DFT results

## La2NiGa7 (space group P4mm)
r2SCAN results
cell volume V (Z = 1): 194.4 Å³

## zirconium molybdenum silicide (ZrMoSi) (space group #69)
r2SCAN results
conventional cell volume: 392.6 Å³
number of atoms in the cell: 24

## La2Cu2ZnSn (space group Pc)
PET-OMat-S (machine-learned potential) results
cell volume V (Z = 2): 277.9 Å³
volume per atom: 23.16 Å³

## rubidium vanadium tungsten oxide (Rb$_2$VWO$_6$) (space group #123)
PBE+U results
conventional cell volume: 130.9 Å³
number of atoms in the cell: 10

## intermetallic Ca$_2$CuNiIn$_4$ (space group #38)
r2SCAN results
cell volume V: 347.1 Å³
number of formula units Z: 2

## intermetallic HfTiNbZn (space group #99)
vdW-DF3-opt1 results
unit cell volume: 68.73 Å³
number of formula units Z: 1

## zinc hafnium oxide (ZnHfO$_3$) (space group #161)
PBEsol results
cell volume V (hexagonal axes, Z = 6): 342.4 Å³

## Ni7Li3Cu2 (space group Pmm2)
PBEsol results
unit cell volume (Z = 1): 129.0 Å³

## ScRh2PdB (space group P4/mmm)
r2SCAN results
unit-cell volume (5 atoms): 69.75 Å³

## Fe$_4$SiGe$_3$ (space group #229)
PBEsol results
volume of the unit cell: 180.8 Å³
number of formula units Z: 2

## gaudefroyite (Ca$_4$Mn$_3$O$_3$(BO$_3$)$_3$(CO$_3$))
r2SCAN+U results
volume of the unit cell: 575.1 Å³
number of atoms in the cell: 52
volume per atom: 11.06 Å³

## SbO$_2$F (space group #15)
r2SCAN results
volume of the unit cell (Z = 4): 201.3 Å³

## lithium copper lead nitride (LiCuPbN$_2$) (space group #115)
PBEsol results
conventional cell volume (Z = 1): 64.01 Å³
volume per atom: 12.80 Å³

## In$_2$Ge$_3$S$_3$Te$_3$ (space group #160)
r2SCAN+rVV10 results
conventional cell volume (hexagonal axes): 827.2 Å³
number of formula units Z: 3
volume per atom: 25.07 Å³

## Cu4ZnSn (space group C2/m)
PBEsol results
cell volume (Z = 2): 161.9 Å³
volume per atom: 13.49 Å³

## YSe2 (space group P-1)
r2SCAN results
unit-cell volume (6 atoms): 159.6 Å³
volume per atom: 26.60 Å³